| Crystal | Space group | Theory | Remark | Result |
|---|---|---|---|---|
| Ta₂V₂Si₄As₃P | I4mm | r²SCAN+SOC | - | conventional cell volume 358.4 Å³; number of formula units Z 2 |
| Cu₂PbO₂ | C2/c | GGA-PBE | - | conventional cell volume 314.1 Å³; number of atoms in the cell 20 |
| corundum-type Ga₂O₃ | - | GGA-PBEsol | - | conventional cell volume (hexagonal axes, 30 atoms) 291.8 Å³; volume per atom 9.727 Å³ |
| C₁₄H₂₁N₃OS | P1̄ | r²SCAN+rVV10 | - | conventional cell volume (80 atoms) 719.2 Å³; volume per atom 8.990 Å³ |
| Rb₂NiMnSe₄ | Fddd | r²SCAN+rVV10 | - | conventional cell volume 1813 Å³; number of atoms in the cell 64 |
| Li₆Sb₂As | P6̄2m | r²SCAN | - | conventional cell volume (Z = 1) 164.6 Å³ |
| CsClO₃ | R3m | r²SCAN | - | conventional cell volume (hexagonal axes) 294.4 Å³; number of formula units Z 3 |
| BiSb3Pb4O14 | R-3m | GGA-PBE | - | conventional cell volume (hexagonal axes, 66 atoms) 981.5 Å³ |
| SrRh₂B₂ | Fddd | GGA-PBEsol | - | conventional cell volume (Z = 8) 592.0 Å³ |
| Be₅Pt | F4̄3m | CHGNet 0.3.0 (machine-learned potential) | - | conventional cell volume 214.1 Å³; number of atoms in the cell 24; volume per atom 8.923 Å³ |
| La₂ScAlO₆ | P4/mmm | PET-OMAD-S (machine-learned potential) | - | conventional cell volume (Z = 1) 121.6 Å³ |
| V₂WCr | P4/mmm | r²SCAN | - | conventional cell volume (4 atoms) 54.56 Å³ |
| Mg2Cu3Sb | R-3m | r²SCAN | - | conventional cell volume (hexagonal axes, 18 atoms) 293.6 Å³; volume per atom 16.31 Å³ |
| La₂HfZrGe₂ | Immm | PET-OMat-S (machine-learned potential) | - | conventional cell volume 305.3 Å³; number of atoms in the cell 12 |
| FeCu₄Se₂S₂ | Fmm2 | MACE-MPA-0 (machine-learned potential) | - | conventional cell volume (36 atoms) 658.9 Å³ |
| 3C-Ag | - | GFN1-xTB (tight binding) | - | conventional cell volume (4 atoms) 75.64 Å³; volume per atom 18.91 Å³ |
| PbGe₃Si₆ | Imm2 | r²SCAN | - | conventional cell volume 450.6 Å³; number of formula units Z 2 |
| Rh | R-3m | r²SCAN | - | conventional cell volume (hexagonal axes, 9 atoms) 123.8 Å³ |
| Pt₃Tl₂SeS | R3m | r²SCAN | doubtful: it relaxed to a cell whose proportions differ from the given one's by over 8% | conventional cell volume (hexagonal axes, Z = 3) 465.9 Å³ |
| Ag2NdO4 | I41/a | GGA-PBE | - | conventional cell volume (28 atoms) 384.4 Å³ |
| Ag₃TaO₄ | C2/c | r²SCAN | - | conventional cell volume (Z = 4) 476.5 Å³ |
| Ni₆Sn₂Sb | I4mm | r²SCAN+rVV10 | - | conventional cell volume (Z = 2) 261.7 Å³ |
| TlSbSe₂ | C2/m | r²SCAN+rVV10 | - | conventional cell volume (16 atoms) 451.8 Å³ |
| Li₂CdGeSe₂Te₂ | Fmm2 | r²SCAN | - | conventional cell volume (32 atoms) 886.2 Å³ |